Calculated properties

| Compound | Space group | Theory | Bulk modulus B [GPa] |
|---|---|---|---|
| Zr5Zn | C2/m | r2SCAN | 94 |
| PtPd3Bi8 | R-3 | PET-OMAD-S (machine-learned potential) | 80 |